First-principles data

We ran r2SCAN+rVV10 on RbHS3 in P21 and found that its convex hull distance ΔE_hull is 36 meV per atom, its cohesive energy is 3.01 eV/atom and its ρ_calc is 2.51 g/cm3.
When C8H16Mn3N6O16 in P-1, No. 2 is calculated with r2SCAN+U+rVV10, the convex hull distance ΔE_hull is 115 meV per atom and the ρ_calc is 2.16 g/cm3.
When Ga1 In1 S3 in Cmc2_1, No. 36 is calculated with r2SCAN+rVV10, the convex hull distance ΔE_hull is 0.0 meV per atom, the cohesive energy is 3.78 eV/atom and the ρ_calc is 4.18 g/cm3.
When Br6 Cd1 Cs1 Rh1 in P312, No. 149 is calculated with r2SCAN+rVV10, the convex hull distance ΔE_hull is 64 meV per atom, the cohesive energy is 2.89 eV/atom and the ρ_calc is 4.26 g/cm3.
We ran r2SCAN+rVV10 on H3 Li1 Se2 in C2/m, No. 12 and found that its convex hull distance ΔE_hull is 39 meV per atom, its cohesive energy is 2.67 eV/atom and its ρ_calc is 2.43 g/cm3.
When Am1 O4 Sr1 in Pbcm, No. 57 is calculated with DFT (r2SCAN), the convex hull distance ΔE_hull is 26 meV per atom, the cohesive energy is 5.19 eV/atom, the ρ_calc is 7.52 g/cm3 and the E_form (SOC) is -2.754 eV/atom.
We ran r2SCAN+rVV10 on C4H7NO4 in C2/c and found that its convex hull distance ΔE_hull is 108 meV per atom, its cohesive energy is 4.66 eV/atom and its ρ_calc is 1.74 g/cm3.
When Ba1 F1 Sb1 Se2 in P-1, No. 2 is calculated with r2SCAN+rVV10, the convex hull distance ΔE_hull is 0.0 meV per atom, the cohesive energy is 4.20 eV/atom, the ρ_calc is 5.35 g/cm3 and the E_form (SOC) is -1.939 eV/atom.
When Mg3PN in P21/m is calculated with DFT (r2SCAN), the convex hull distance ΔE_hull is 77 meV per atom, the cohesive energy is 3.48 eV/atom and the ρ_calc is 2.20 g/cm3.
When Cs2 F6 La1 Li1 in Fm-3m, No. 225 is calculated with DFT (r2SCAN), the convex hull distance ΔE_hull is 66 meV per atom, the cohesive energy is 4.75 eV/atom and the ρ_calc is 4.83 g/cm3.
We ran r2SCAN+U on Fe1 La1 O6 Po1 in P-31c, No. 163 and found that its convex hull distance ΔE_hull is 38 meV per atom, its ρ_calc is 6.43 g/cm3 and its E_form (SOC) is -1.860 eV/atom.
We ran DFT (r2SCAN) on Li4 O6 Ta1 Y1 in C2, No. 5 and found that its convex hull distance ΔE_hull is 63 meV per atom, its cohesive energy is 5.77 eV/atom, its ρ_calc is 5.15 g/cm3 and its E_form (SOC) is -2.813 eV/atom.
We ran r2SCAN+rVV10 on In2 S5 Zn2 in P6_3mc, No. 186 and found that its convex hull distance ΔE_hull is 85 meV per atom, its cohesive energy is 3.45 eV/atom and its ρ_calc is 4.41 g/cm3.
When C18H6F6N2O4 in P21/c is calculated with r2SCAN+rVV10, the convex hull distance ΔE_hull is 259 meV per atom, the cohesive energy is 5.52 eV/atom and the ρ_calc is 1.92 g/cm3.
We ran r2SCAN+rVV10 on RbLuMnSe3 in Cmcm and found that its convex hull distance ΔE_hull is 0.0 meV per atom, its cohesive energy is 4.46 eV/atom and its ρ_calc is 5.53 g/cm3.
We ran r2SCAN+rVV10 on C9H9N in P21/c and found that its convex hull distance ΔE_hull is 242 meV per atom, its cohesive energy is 4.95 eV/atom and its ρ_calc is 1.23 g/cm3.
When body-centered tetragonal Li3BN2 is calculated with DFT (r2SCAN), the convex hull distance ΔE_hull is 0.0 meV per atom, the cohesive energy is 4.37 eV/atom and the ρ_calc is 1.79 g/cm3. Experimentally, Li3BN2 (α, tetragonal, P42212) has a density of 1.747 g/cm³ (calculated from X-ray cell).
We ran r2SCAN+U on NaVO(PO4) in P21/c and found that its convex hull distance ΔE_hull is 0.0 meV per atom and its ρ_calc is 3.49 g/cm3.
We ran r2SCAN+U+rVV10 on Br6 Cu1 Pd2 in C2/c, No. 15 and found that its convex hull distance ΔE_hull is 55 meV per atom and its ρ_calc is 5.35 g/cm3.
When La1 O8 Pu1 Y2 in Cmmm, No. 65 is calculated with DFT (r2SCAN), the convex hull distance ΔE_hull is 105 meV per atom, the cohesive energy is 6.44 eV/atom, the ρ_calc is 6.19 g/cm3 and the E_form (SOC) is -3.316 eV/atom.
We ran r2SCAN+rVV10 on Sc(HCO2)3 in R-3c, No. 167 and found that its convex hull distance ΔE_hull is 123 meV per atom, its cohesive energy is 5.46 eV/atom and its ρ_calc is 2.14 g/cm3.
When MgZnGeO4 in P4122 is calculated with DFT (r2SCAN), the convex hull distance ΔE_hull is 0.0 meV per atom, the cohesive energy is 4.81 eV/atom and the ρ_calc is 5.24 g/cm3.
We ran r2SCAN+rVV10 on Br1 H1 Te1 Zr1 in R3m, No. 160 and found that its convex hull distance ΔE_hull is 0.0 meV per atom, its cohesive energy is 4.21 eV/atom, its ρ_calc is 5.87 g/cm3 and its E_form (SOC) is -1.133 eV/atom.
We ran DFT (r2SCAN) on ThCr2Si2-type NpCo2Si2 and found that its convex hull distance ΔE_hull is 0.0 meV per atom, its cohesive energy is 5.23 eV/atom, its ρ_calc is 9.27 g/cm3 and its E_form (SOC) is -0.602 eV/atom.